Computed values

crystal  symmetry  case  functional  remark  result
GaO  Immm  -  r2SCAN  -  rms displacement along one axis at 298 K (Ga) 0.075 Å; rms displacement along one axis at 298 K (O) 0.079 Å
NaAgGaAlO4  P21  -  HSE06  -  calculated least direct gap 3.19 eV
tetragonal TlPm₃Ca₃CSbN  P4mm  -  r2SCAN  4f moments left out  net moment 0.00 μB per atom
Na4NpS5  I4/m  -  r²SCAN shifted to the HSE06 gap  -  calculated onset above band gap 0.24 eV; onset of direct absorption at 10 per μm 1.90 eV; direct absorption at 589 nm 24 per μm; efficiency of an ideal solar cell 0.5 μm thick by direct absorption 25.0 %
tetragonal BiCdBaH  P4/nmm  -  PBEsol  -  volume 25.0 Å³ per atom
triclinic C₁₄H₁₈CuMo₄N₁₀O₁₃  P1̄  -  r²SCAN+rVV10 shifted to the HSE06 gap  -  refractive index at 589 nm (at 21° from a) 1.85; refractive index at 589 nm (at 30° from c) 2.00; refractive index at 589 nm (at 41° from b) 2.01
orthorhombic IrW₃B₃  Cmcm  -  r2SCAN  -  interband ε2 (3 eV) 17; interband ε2 (5 eV) 12
monoclinic TlPO₃  P2₁/c  CB electrons  r²SCAN+SOC  -  highest power factor over relaxation time (300 K) 6.7 ×10¹⁰ W/(m K² s); highest power factor over relaxation time (600 K) 14 ×10¹⁰ W/(m K² s); highest power factor over relaxation time (900 K) 21 ×10¹⁰ W/(m K² s)
orthorhombic AuZrHfN  Cmcm  -  r2SCAN  -  bulk modulus 187 GPa
orthorhombic AgSr  Pnma  -  r2SCAN  -  reflectance (450 nm) 61 %; reflectance (550 nm) 60 %; reflectance (633 nm) 66 %; reflectance (650 nm) 66 %
rhombohedral Co₇Mn₃Dy₂  R3m  -  r2SCAN  4f moments left out  largest atomic moment 3.97 μB; magnetisation 1.52 T; size of the spin polarisation at Fermi level 31 %; lead of parallel spins over the best other order 48 meV per magnetic atom
tetragonal GaInCuAgTe₄  I4̄  -  HSE06+D3  -  calculated band gap 1.27 eV
monoclinic FeGe₂  C2/m  -  r2SCAN  metallic, and in good metals electrons carry most of the heat  bulk over shear modulus 1.43; longitudinal sound speed 5.17 km/s; transverse sound speed 3.11 km/s; mean sound speed 3.44 km/s; Debye temperature 418 K; minimum lattice thermal conductivity 1.1 W/(m K)
monoclinic CeP₅  P2₁/m  -  r2SCAN  -  bulk modulus 40 GPa
trigonal Ga₆NP₄As  P3m1  at 10 GPa  optPBE-vdW  -  calculated band gap 0.00 eV
hexagonal ordered W₀.₇₅Mo₀.₂₅Se₀.₅S₁.₅  P6̄m2  -  r²SCAN+rVV10  -  energy above hull 26 meV/atom; cohesive energy 5.44 eV/atom; density 7.38 g/cm³; formation energy with spin-orbit coupling -0.831 eV/atom
orthorhombic BiAgOF₂  Cmcm  -  r²SCAN shifted to the HSE06 gap  -  calculated onset above band gap 0.70 eV; onset of direct absorption at 10 per μm 4.27 eV; direct absorption at 589 nm 0.00 per μm; efficiency of an ideal solar cell 0.5 μm thick by direct absorption 3.0 %
tetragonal VSnBa₂O₆  I4/mmm  -  r²SCAN+U  -  energy above hull 86 meV/atom; density 6.77 g/cm³; formation energy with spin-orbit coupling -2.697 eV/atom
tetragonal GaZn₂AuLa  I4̄m2  -  HSE06  without LO-TO splitting  top optical phonon 204 cm⁻¹
hexagonal SnHgYb  P6₃mc  -  r2SCAN  -  absorption of a small sphere in water (400 to 700 nm) 9.0 μm²/μm³; absorption of a small sphere in water (700 to 1350 nm) 3.9 μm²/μm³
tetragonal Ga₃Ni₁₂W  P4/mmm  -  r2SCAN  -  states at Fermi level with spin-orbit coupling 0.36 per eV per atom
SrTi(AsO4)2  C2/m  holes  HSE06+SOC  -  Seebeck coefficient at 300 K (doping 1e+18 per cm³) 704 μV/K; Seebeck coefficient at 300 K (doping 1e+19 per cm³) 506 μV/K; Seebeck coefficient at 300 K (doping 1e+20 per cm³) 309 μV/K; Seebeck coefficient at 300 K (doping 1e+21 per cm³) 124 μV/K
orthorhombic Ca₃SbP  Pnma  -  r²SCAN+rVV10  -  rms displacement along one axis at 298 K (Ca) 0.129 Å; rms displacement along one axis at 298 K (Sb) 0.122 Å; rms displacement along one axis at 298 K (P) 0.098 Å
tetragonal GaMnCoO₄  P4₁22  -  HSE06  -  sizes of the largest moments within atomic spheres (Mn) 3.35 μB; sizes of the largest moments within atomic spheres (Co) 2.51 μB
orthorhombic GaMgI₃  Pnma  -  r2SCAN  -  bulk modulus 11 GPa
orthorhombic Ti₄CP₂  Pbam  -  r2SCAN  -  electrons per atom (filled shells, Ti 3d) 2.9; band centre from the Fermi level (filled shells, Ti 3d) -2.40 eV; electrons per atom (filled shells, C 2p) 3.4; band centre from the Fermi level (filled shells, C 2p) -3.61 eV; electrons per atom (filled shells, P 3p) 3.9; band centre from the Fermi level (filled shells, P 3p) -3.98 eV
rhombohedral Au₃K₂FrSb₂  R3̄m  -  r²SCAN+rVV10  -  electron mass (in the ab plane) 0.19 m_e; electron mass (along c) 0.47 m_e
tetragonal MoO₂(100)/BaCO₃(001)  -  -  r²SCAN+rVV10 with HSE06 band edges  this method failed a lab check: a barrier's change between two metals on one substrate  electron barrier 5.24 eV; hole barrier 1.03 eV
monoclinic SbSe₂  C2/m  -  r²SCAN+D3(BJ)  -  volume 28.3 Å³ per atom
orthorhombic ZnSiO₃  Pbca  -  r2SCAN  -  highest polar longitudinal frequency 1137 cm-1
tetragonal ordered LaPt₂Sb₀.₅As₁.₅  P4̄m2  -  r2SCAN  -  interband ε2 (0.5 eV) 62; interband ε2 (0.75 eV) 50; interband ε2 (1 eV) 26; interband ε2 (1.25 eV) 17; interband ε2 (1.5 eV) 14; interband ε2 (2 eV) 16
HfZrO4  P-4m2  interstitial Hf, in the growth that favours it most  r²SCAN with HSE06 band edges  further charges may be stable  formation energy with Fermi level at valence band top (charge +4) -11.89 eV; formation energy with Fermi level at valence band top (charge +2) -4.57 eV